Computed values

Pb2(BO3)F in P321 by HSE06 => calculated band gap 3.66 eV
rhombohedral Ti$_{3}$NiS$_{6}$ in R-3, No. 148 by r2SCAN => mass per unit volume 3.82 g cm⁻³, E$_{compound}$ − E$_{competing}$ phases -2 meV per atom, cohesive energy of the solid 5.04 eV/atom, total DOS at the Fermi energy 0.42 per eV per atom
monoclinic HfLu$_{2}$CaO$_{6}$ in P2$_{1}$, No. 4 by r2SCAN => net magnetic moment μ 0.00 μB per atom
monoclinic Mn$_{3}$HgO$_{6}$ in C2/m, No. 12 by r²SCAN+U => heat of formation -1.65 eV/atom
monoclinic Mo$_{2}$SnPbS$_{6}$ in P2, No. 3 by HSE06 => calculated min. direct gap 0.89 eV
MgZrNi2Bi2 in I-42d by HSE06 => calculated band gap 0.32 eV
KLi2Cu3As2 in R-3m by r²SCAN+rVV10 => average volume per atom 19.1 Å3/atom
hexagonal Ni$_{2}$Y$_{2}$Ca$_{3}$ in P-6m2, No. 187 by r2SCAN => largest site-resolved magnetic moment 0.34 μB, magnetization 0.00 T, absolute value of the spin polarization at E$_{F}$ 9 %, E(lowest non-FM order) − E(FM) -10 meV per magnetic atom
normal spinel Al$_{2}$MgO$_{4}$, -3% [001] uniaxial strain, lateral dimensions fixed by LAK => effective mass of electrons 0.40 mₑ
GaAlAs2 in P3m1 by PET-OMAD-S (machine-learned potential) => mean κ$_{lat}$ (T = 300 K) 30.04 W/(m·K), lattice thermal conductivity perpendicular to the c axis at 300 K 32.28 W/(m·K), κ$_{ph}$ ∥ c at 300 K 25.58 W/(m·K), isotopically pure lattice thermal conductivity κ$_{pure}$ at 300 K, averaged over x, y and z 30.44 W/(m·K) [experiment: Al0.5Ga0.5As (alloy, F-43m): thermal conductivity 11 W/(m K) (alloy)]
Sr2GdTaO6 in P21/c by r2SCAN (remark: the magnetic order is undecided) => largest site-resolved magnetic moment 6.84 μB, magnetization 0.57 T, E(lowest non-FM order) − E(FM) 0.0 meV per magnetic atom
WSi in Pm-3m, on the lattice of RuSi by PBEsol => avg. NN distance r$_{NN}$ 2.520 Å, mean W-site bond distance (CN = 8) 2.520 Å
Al2PAs in R3m, (11-20) surface, 5.9 Å film by PBEsol => surface electron affinity (EA) 5.21 eV
hexagonal BeSrSi in P-6m2, No. 187 by PBEsol with the coupling to phonons => γ 3.94 mJ/(mol K²)
monoclinic CsWO$_{4}$H in P2$_{1}$/c, No. 14 by r2SCAN => calculated min. direct gap 4.46 eV
AuAg2In in P-6m2 by LDA (remark: doubtful) => average DOS within approximately ±0.2 eV of the Fermi level 0.309 states/eV per atom, average Fermi velocity 8.760 10⁵ m/s
hexagonal ordered CaMg$_{1.5}$Cd$_{0.5}$ in P6$_{3}$/mmc, No. 194 by r2SCAN => mass per unit volume 2.73 g cm⁻³, E$_{compound}$ − E$_{competing}$ phases -13 meV per atom, cohesive energy of the solid 1.95 eV/atom, total DOS at the Fermi energy 0.54 per eV per atom
PdCd in P4/mmm, (101) surface by PBE => electron work function 4.45 eV
InSbNAs in P3m1, on the lattice of InGaNAs by r2SCAN (remark: doubtful) => average Fermi velocity 4.870 10⁵ m/s
tetragonal YbCs$_{2}$I$_{4}$ in I4/mmm, No. 139 by r²SCAN+rVV10 => average volume per atom 49.5 Å3/atom
MgSi(OH)6 in R3 by r²SCAN+rVV10 => net magnetic moment μ 0.00 μB per atom
hexagonal Sc$_{2}$Ge in P6$_{3}$/mmc, No. 194 by PBEsol => minimum optical phonon frequency ω$_{min}$ at the Γ point (imaginary modes negative) 119.2 cm-1
NiAuF6 in R-3 by r²SCAN+U => net magnetic moment μ 0.12 μB per atom
tetragonal OsFe$_{2}$Ta$_{3}$Sb$_{3}$ in I-4m2, No. 119, temperature: 300 by r2SCAN => relative weight of four-phonon processes in the scattering of heat-conducting phonons at 300 K (r2SCAN Boltzmann transport) 3 %, thermal-conductivity-weighted median phonon mean free path at 300 K from r2SCAN BTE calculations 54.0 nm